Calculated properties

## Cr-Ir compound Cr3Ir5 (Amm2)
r2SCAN results
shear modulus: 162 GPa
tensile modulus: 402 GPa
Poisson ratio (ν): 0.24
density ρ: 17 g/cm^3
bulk modulus under hydrostatic loading: 261 GPa
universal anisotropy: 0.19

## Pt2AsO6 (P4_2/mnm)
r2SCAN results
color coordinate L*: 57
CIELAB red-green coordinate a*: 20
CIELAB b*: 8
C* value in CIELAB color space: 21

## Zr-Mo-Cr compound ZrMoCr (Imma)
r2SCAN results
shear modulus: 55.2 GPa
tensile modulus: 147 GPa
Poisson ratio (ν): 0.33
density ρ: 7.71 g/cm^3
bulk modulus under hydrostatic loading: 146 GPa
universal anisotropy: 0.16

## scandium cobalt germanide (Sc3CoGe3) (C2/m)
HSE06 results
calculated band gap Eg: 0.00 eV

## interface between In(101) and baddeleyite-structured HfO2(111)
r²SCAN+rVV10 results
remark: this method failed a lab check: a work of adhesion's change between two substrates
work of interfacial separation per unit area: 0.570 J/m^2
W_adh (upper limit 2 × metal surface energy): 0.566 J/m^2
Young contact angle θY: 84.6 degrees

## junction between AlGaN (Al fraction 0.1875) and InGaN (In fraction 0.125) (substrate: Al0.1875Ga0.8125N(0001))
HSE06 + spin-orbit coupling results
remark: this method failed a lab check: barrier for holes
valence band step from In0.125Ga0.875N to Al0.1875Ga0.8125N: -0.301 eV

## Ni-In compound Ni2In3 (P-3m1), -1.2% uniaxial strain along [0001]
HSE06 results
calculated band gap Eg: 0.00 eV

## Nb3TcO10 (I4/mmm), double counting: following, bands: pbesol, kelvin: 600
PBEsol+DMFT at 600 K results
magnetic-ion share of the DMFT DOS at the gap edge where that share is smaller (0 if gapless or if a wide band sets the gap): 0.00 %

## yttrium magnesium selenide (Y2MgSe4) (Pnma)
r²SCAN+rVV10 results
principal component of the electric field gradient at the magnesium site: -0.63 ×10²¹ V/m²
Mg quadrupolar asymmetry parameter ηQ: 0.55
Mg NQCC (absolute value): 3.03 MHz
Mg NQR frequency ν_NQR (highest line): 0.863 MHz

## Ni(NH3)2Br2 (C2/m)
r²SCAN+U+rVV10 results
convex hull distance ΔE_hull: 0.0 meV atom⁻¹
density ρ: 3.25 g/cm^3

## potassium sodium plutonium iodide (KNa2PuI6) (R3)
r²SCAN+rVV10 results
calculated smallest valence-to-conduction band separation at the same k-point: 1.05 eV
calculated band gap including spin-orbit coupling: 0.91 eV

## MgCdSnS3 (P3m1)
HSE06 results
average volume per atom: 20.9 Å³ per atom

## tetragonal lanthanum oxyfluoride, O-on-F antisite defect
DD-RSH-CAM results
remark: further charges may be stable
(0/-) charge transition level above the VBM: 2.50 eV
(0/-) charge transition level below the CBM: 5.56 eV

## indium gallium oxide (InGaO3) (R-3)
r2SCAN results
principal component of the electric field gradient at the indium site: 5.03 ×10²¹ V/m²
In quadrupolar asymmetry parameter ηQ: 0.00
In NQCC (absolute value): 93.8 MHz
In NQR frequency ν_NQR (highest line): 15.6 MHz
principal component of the electric field gradient at the gallium site: 2.13 ×10²¹ V/m²
Ga quadrupolar asymmetry parameter ηQ: 0.00

## HfCoAl2 (Cmcm)
r2SCAN results
elastic modulus c11: 233 GPa
elastic modulus c12: 86.7 GPa
elastic modulus c13: 132 GPa
elastic modulus c22: 268 GPa
elastic modulus c23: 92.9 GPa
elastic modulus c33: 212 GPa

## vanadium oxide (V3O4) (I4_1/amd)
HSE06 results
calculated smallest valence-to-conduction band separation at the same k-point: 1.44 eV
density ρ: 4.83 g/cm^3
formation energy with respect to competing phases: 4 meV atom⁻¹

## Hf-Ta-Nb compound Hf2TaNb5 (I4/mmm)
r2SCAN results
interband part of Im ε(ω) at a photon energy of 3 eV: 17
interband part of Im ε(ω) at a photon energy of 5 eV: 17

## strontium lanthanum yttrium sulfide (SrLa2YS4) (P2/m)
r2SCAN results
B0: 78 GPa

## strontium cerium iron oxide (Sr3CeFe2O9) (P-3m1)
r²SCAN+U results
n(O 2p) per atom summed over filled states: 5.0
O 2p-band center vs. EF (occupied states): -2.62 eV

## V-Fe-Co-Ru compound VFeCoRu (Pmmm), 99Ru Mössbauer effect
r2SCAN results
δ(Ru) relative to metallic Ru: 0.07 mm/s
Ru quadrupole coupling constant: -0.41 mm/s
principal component of the electric field gradient at the ruthenium site: -5.30 ×10²¹ V/m²
Ru quadrupolar asymmetry parameter ηQ: 0.91

## Hf-Au-Zn compound Hf2AuZn (P4/mmm)
r2SCAN results
color coordinate L*: 74
CIELAB red-green coordinate a*: 2
CIELAB b*: 6
C* value in CIELAB color space: 6

## cesium lithium hafnium selenide (Cs2Li2HfSe4) (C222)
r²SCAN+rVV10 results
principal component of the electric field gradient at the cesium site: -3.39 ×10²¹ V/m²
Cs quadrupolar asymmetry parameter ηQ: 0.73
Cs NQCC (absolute value): 0.281 MHz
Cs NQR frequency ν_NQR (highest line): 0.057 MHz
principal component of the electric field gradient at the hafnium site: 3.75 ×10²¹ V/m²
Hf quadrupolar asymmetry parameter ηQ: 0.08

## yttrium carbide (Y4C3) (I-43d)
r2SCAN results
principal component of the electric field gradient at the yttrium site: 4.21 ×10²¹ V/m²
Y quadrupolar asymmetry parameter ηQ: 0.00
principal component of the electric field gradient at the carbon site: 2.36 ×10²¹ V/m²
C quadrupolar asymmetry parameter ηQ: 0.00

## LaRu2GeAs (I4mm)
optB86b-vdW results
average volume per atom: 18.7 Å³ per atom

## Ac5GeTe4 (I4/m)
r²SCAN+rVV10 results
shear modulus: 27 GPa
tensile modulus: 70 GPa

## InAl3P3Sb (P3m1)
MACE-MPA-0 (machine-learned potential) results
elastic stiffness c44: 30.24 GPa
νH: 0.307
Vickers hardness (empirical model): 4.893 GPa
longitudinal sound velocity vl (polycrystalline): 5.758 km/s
vt (polycrystal): 3.038 km/s
elastic Debye temperature θD: 349.3 K

## HfO2 (Pbcn)
r2SCAN results
density ρ: 9.51 g/cm^3
atomization energy per atom: 7.79 eV/atom
observed: HfO2 (monoclinic, P21/c): cohesive energy = 7.81 eV per atom (atomization enthalpy at 298 K, thermochemical cycle); HfO2 (phase not stated): density = 10.01 g/cm³

## Ag6Mo2O7ClF3 (P3m1), holes
r²SCAN + spin-orbit coupling results
600 K Seebeck coefficient when doped to 1e+18 carriers per cubic centimeter: 729 uV/K
600 K Seebeck coefficient when doped to 1e+19 carriers per cubic centimeter: 530 uV/K
600 K Seebeck coefficient when doped to 1e+20 carriers per cubic centimeter: 333 uV/K
600 K Seebeck coefficient when doped to 1e+21 carriers per cubic centimeter: 139 uV/K

## aluminum vanadium molybdenum oxide (AlVMoO7) (Pnma), hole carriers
r²SCAN + spin-orbit coupling results
(PF/τ)_max (300 K): 7.3 ×10¹⁰ W/(m K² s)

## BiGa3(BO3)4 (R32), holes
HSE06 + spin-orbit coupling results
900 K Seebeck coefficient when doped to 1e+18 carriers per cubic centimeter: 759 uV/K
900 K Seebeck coefficient when doped to 1e+19 carriers per cubic centimeter: 560 uV/K
900 K Seebeck coefficient when doped to 1e+20 carriers per cubic centimeter: 363 uV/K
900 K Seebeck coefficient when doped to 1e+21 carriers per cubic centimeter: 171 uV/K

## barium niobium nitride (Ba2NbN3) (C2/c)
r2SCAN results
calculated band gap Eg: 2.32 eV

## V-W-Al compound V2WAl (P4/mmm)
r2SCAN results
interband part of Im ε(ω) at a photon energy of 3 eV: 23
interband part of Im ε(ω) at a photon energy of 5 eV: 9.9